At the DFT (r2SCAN) level, orthorhombic Nb6InC4 (Cmcm, #63) shows a shear modulus of 119 GPa and a Young's modulus (Y) of 303 GPa.

At the DD-RSH-CAM level, Al_Zr in HfZrO4 (P-1, #2) shows a (+/-) transition level above the valence band of 2.03 eV and a (+/-) transition level below the conduction band of 4.48 eV.

According to DFT (r2SCAN), hexagonal ScNi6Ge4 (P-6m2, #187) has a maximum ρλ over the transport axes of 22.9 ×10⁻¹⁶ Ω m².

According to hybrid DFT (HSE06), rhombohedral HgInSCl (R3m, #160) has a calculated VBM–CBM gap of 1.52 eV.

According to DFT (r2SCAN), monoclinic Na2CaHfSe4 (P2/m, #10) has a ΔE_hull of 31 meV per atom, an E_coh of 4.29 eV atom⁻¹, a density ρ of 4.93 g cm⁻³ and a formation energy with SOC of -1.700 eV atom⁻¹.

At the r2SCAN+rVV10 level, rhombohedral Fr5CuSb2 (R-3m, #166) shows a ⟨V_Bader⟩(Fr) of 44.5 Å^3, a ⟨V_Bader⟩(Cu) of 25.9 Å^3 and a ⟨V_Bader⟩(Sb) of 57.7 Å^3.

At the DFT (r2SCAN) level, hexagonal Fe3GaGe2 (P6/mmm, #191) shows an atomic volume of 14.5 Å3/atom.

At the hybrid DFT (HSE06) level, trigonal Cd3Be5S4Se4 (P3m1, #156) (at 16 GPa) shows a calculated VBM–CBM gap of 1.27 eV.

According to r2SCAN+rVV10, monoclinic KSn3Cl7 (C2/m, #12) has a minimum Sn–Cl interatomic distance of 2.79 Å and a minimum K–Cl interatomic distance of 3.09 Å.

According to r2SCAN with HSE06 band edges, P_As in monoclinic ZnAs2 (site 4e at 0.07 0.74 0.89, in the growth that favours it most) has a formation energy at the VBM for charge state +1 of 0.25 eV and a formation energy at the VBM for charge state 0 of 0.00 eV.

At the HSE06+SOC level, holes in Cd2OSe (I-42d) shows a thermopower at 900 K for a doping level of 1e+18 cm⁻³ of -46 μV/K, a thermopower at 900 K for a doping level of 1e+19 cm⁻³ of 536 μV/K, a thermopower at 900 K for a doping level of 1e+20 cm⁻³ of 363 μV/K and a thermopower at 900 K for a doping level of 1e+21 cm⁻³ of 182 μV/K.

According to r2SCAN+U shifted to the HSE06 gap, MgMn2(PO4)2F2 (P-1) has a direct optical absorption onset E_onset at 1 μm⁻¹ of 3.44 eV, a calculated absorption onset relative to the band gap of 0.12 eV, a direct optical absorption onset E_onset at 10 μm⁻¹ of 3.90 eV, a direct contribution to the absorption coefficient at 589 nm of 0.00 per μm and an ideal solar cell efficiency η (thickness L = 0.5 μm, direct absorption) of 1.2 %.

At the DFT (PBEsol) level, LaFeCN (P4/nmm) shows an elastic stiffness coefficient c33 of 286.5 GPa, an elastic stiffness coefficient c44 of 77.93 GPa, a Poisson's ratio from the Hill-averaged bulk and shear moduli of 0.305, a polycrystalline longitudinal sound velocity of 6.445 km s⁻¹, an aggregate shear-wave velocity V_S of 3.410 km s⁻¹ and a Debye temperature derived from elastic moduli of 497.4 K.

At the DFT (r2SCAN) level, trigonal Na2CmF6 (P-3, #147) shows a formation enthalpy of -3.30 eV atom⁻¹.

According to r2SCAN with HSE06 band edges, F on O's site in CaZn(CO3)2 (R-3) has a (+/0) donor level above the valence band of 3.76 eV, a (+/0) donor level below the conduction band of 2.42 eV, a (0/-) acceptor level above the valence band of 3.85 eV and a (0/-) acceptor level below the conduction band of 2.33 eV.

According to DFT (r2SCAN), trigonal BaLaPd2Ga2 (P-3m1, #164) has a magnitude of the La quadrupole coupling constant of 27.3 MHz, a highest-frequency La NQR line of 5.86 MHz, an electric field gradient V_zz at Pd of 10.6 ×10²¹ V/m², an EFG asymmetry (Pd) of 0.00, a magnitude of the Pd quadrupole coupling constant of 169 MHz and a highest-frequency Pd NQR line of 50.6 MHz.

According to r2SCAN+U, Ba6Cm2Mo3O18 (R-3) has a formation enthalpy of -2.90 eV atom⁻¹.

At the DFT (r2SCAN) level, tetragonal MgZr3Ti2 (P4/mmm, #123) shows a zirconium 4d density of states at the Fermi energy per eV per zirconium atom of 0.92 and a titanium 3d density of states at the Fermi energy per eV per titanium atom of 1.01.

At the r2SCAN+rVV10 level, cubic AlAs (110) deposited on rock-salt HoN (100) shows a work per unit area to separate the interface into two free surfaces of 0.89 J m-2, a shortest nearest-neighbor distance across the interface of 1.93 Å and an interfacial dipole energy of 2.12 eV.

At the r2SCAN+rVV10 level, monoclinic PbHfI6 (C2/m, #12) shows a formation enthalpy of -0.87 eV atom⁻¹.

At the DFT (PBEsol) level, rhombohedral Li2ScAlO4 (R-3m, #166) shows an electron effective mass m* of 0.55 m0.

According to r2SCAN+rVV10, orthorhombic FeB (110) deposited on rhombohedral RbYS2 (10-14) has a shortest nearest-neighbor distance across the interface of 2.28 Å and an interfacial dipole energy of 1.60 eV.

According to r2SCAN+rVV10 with HSE06 band edges, C on As's site in K3Al2As3 (P21/m) (site 2e at 0.31 0.25 0.47) (remark: further charges may be stable) has a (0/-) acceptor level above the valence band of 0.61 eV and a (0/-) acceptor level below the conduction band of 1.47 eV.

At the DFT (r2SCAN) level, cubic Gd3GaO (Pm-3m, #221) shows a Gd 5d orbital occupancy per atom of 2.0, a barycentre of the filled part of the Gd 5d band referenced to the Fermi energy of -2.27 eV, a Gd 4f orbital occupancy per atom of 7.0, a barycentre of the filled part of the Gd 4f band referenced to the Fermi energy of -5.67 eV, a Ga 4s orbital occupancy per atom of 1.2 and a barycentre of the filled part of the Ga 4s band referenced to the Fermi energy of -6.33 eV.

According to r2SCAN+rVV10, monoclinic C4H10N10O8P2Zn3 (C2/c, #15) has a m*_h,b of 4.3 m0, a hole effective mass at 12 degrees from the crystallographic a direction of 5.2 m0 and a valence-band hole effective mass at an angle of 12° to the reciprocal axis c* of 12 m0.

At the DFT (r2SCAN) level, Pd3Se2 (R32) shows a reflectivity at 450 nm of 53 %, a reflectivity at 550 nm of 63 %, a reflectivity at 633 nm of 56 % and a reflectivity at 650 nm of 57 %.

According to hybrid DFT (HSE06), V_Mg in orthorhombic MgCuP (Pnma, #62) has a (0/-) acceptor level above the valence band of 0.01 eV, a (0/-) acceptor level below the conduction band of 0.48 eV, a (-/2-) double acceptor level above the valence band of 0.05 eV and a (-/2-) double acceptor level below the conduction band of 0.45 eV.

According to r2SCAN+rVV10, monoclinic Li2InI3 (C2/m, #12) has a ΔE_hull of 49 meV per atom, an E_coh of 2.74 eV atom⁻¹, a density ρ of 4.01 g cm⁻³ and a formation energy with SOC of -1.019 eV atom⁻¹.

According to hybrid DFT (HSE06), orthorhombic Cu2GeO3 (Imm2, #44) (remark: doubtful: it relaxed to a cell whose proportions differ from the given one's by over 8%) has a formation enthalpy of -0.94 eV atom⁻¹.

According to DFT (r2SCAN), tetragonal ScZn2Ge (P4/mmm, #123) has a magnitude of the Zn quadrupole coupling constant of 8.13 MHz, a highest-frequency Zn NQR line of 2.17 MHz, an electric field gradient V_zz at Ge of 14.5 ×10²¹ V/m², an EFG asymmetry (Ge) of 0.00, a magnitude of the Ge quadrupole coupling constant of 68.6 MHz and a highest-frequency Ge NQR line of 11.4 MHz.

According to DFT (r2SCAN), hexagonal BaCaSn6 (P-6m2, #187) has a maximum ρλ over the transport axes of 41.5 ×10⁻¹⁶ Ω m².

At the r2SCAN with HSE06 band edges level, Mo on V's site in scheelite-type YVO4 (I41/a) (remark: further charges may be stable) shows an emission linewidth at 300 K for hole capture by the 0 charge state of 0.60 eV.